Simulation summary

Formula  Symmetry  Theory  Result
Ca<sub>2</sub>Pd<sub>3</sub>AuSb<sub>4</sub>  #115  DFT (r2SCAN)  volume of the unit cell (10 atoms) 230.8 Å³
CdZn<sub>2</sub>S<sub>3</sub>  #44  r2SCAN+D4  volume of the unit cell (12 atoms) 253.0 Å³; volume per atom 21.08 Å³
InGa<sub>2</sub>AlN<sub>2</sub>As<sub>2</sub>  #6  PET-OMat-S (machine-learned potential)  volume of the unit cell 143.6 Å³; number of formula units Z 1; volume per atom 17.95 Å³
Co<sub>2</sub>Ni<sub>2</sub>Cu<sub>3</sub>  #44  EAM (force field)  volume of the unit cell 158.6 Å³; number of atoms in the cell 14; volume per atom 11.33 Å³
Fe<sub>4</sub>IrCoGe<sub>2</sub>  #115  DFT-PBEsol  volume of the unit cell 94.77 Å³; number of atoms in the cell 8
Pb2TeS  Pmmm  HISS  volume of the unit cell 363.8 Å³; number of formula units Z 3
Y2ZnIn  Fm-3m  PET-MAD-S 1.6 (machine-learned potential)  volume of the unit cell (16 atoms) 394.3 Å³; volume per atom 24.65 Å³
NaAlO2  Pbca  DFT (r2SCAN)  volume of the unit cell 768.0 Å³; number of formula units Z 16
Ce<sub>2</sub>AgAuGe<sub>2</sub>  #156  DFT-PBEsol  volume of the unit cell 129.6 Å³; number of atoms in the cell 6
HfPbO<sub>4</sub>  #65  PET-OMat-S (machine-learned potential)  volume of the unit cell (12 atoms) 164.4 Å³
LuMgFe8B2  P6/mmm  DFT (r2SCAN)  volume of the unit cell 151.3 Å³; number of atoms in the cell 12
YCu<sub>4</sub>Si<sub>2</sub>  #65  DFT (r2SCAN)  volume of the unit cell (Z = 2) 202.3 Å³
Ca<sub>2</sub>MgAg  #38  DFT (r2SCAN)  volume of the unit cell 238.2 Å³; number of atoms in the cell 8; volume per atom 29.78 Å³
MnVO<sub>4</sub>  #14  r2SCAN+U  volume of the unit cell (Z = 2) 115.0 Å³
Ti<sub>4</sub>RhAu<sub>3</sub>  #139  optPBE-vdW  volume of the unit cell (16 atoms) 263.2 Å³
Hf<sub>3</sub>C<sub>2</sub>N  #164  r2SCAN+SOC  volume of the unit cell (6 atoms) 73.19 Å³; volume per atom 12.20 Å³
alpha-quartz SiO2  P3221  rigid-ion Morse (force field)  volume of the unit cell 114.1 Å³; number of formula units Z 3; volume per atom 12.68 Å³
NiRu<sub>2</sub>Al<sub>3</sub>  #164  MACE-MPA-0 (machine-learned potential)  volume of the unit cell (Z = 1) 78.52 Å³
B<sub>2</sub>CS  #160  DFT-PBEsol  volume of the unit cell (hexagonal axes, Z = 3) 107.1 Å³; volume per atom 8.928 Å³
BaCaAl<sub>4</sub>O<sub>8</sub>  #6  DFT-PBEsol  volume of the unit cell (14 atoms) 157.6 Å³
NiSi<sub>2</sub>  #64  rVV10  volume of the unit cell (Z = 8) 319.1 Å³; volume per atom 13.30 Å³
CaAs<sub>2</sub>P  #2  r2SCAN+rVV10  volume of the unit cell (Z = 2) 176.0 Å³; volume per atom 22.00 Å³
BNH<sub>2</sub>  #160  r2SCAN+rVV10  volume of the unit cell (hexagonal axes) 73.56 Å³; number of formula units Z 3
TiAg<sub>2</sub>Al  #225  DFT-PBEsol  volume of the unit cell 257.9 Å³; number of formula units Z 4; volume per atom 16.12 Å³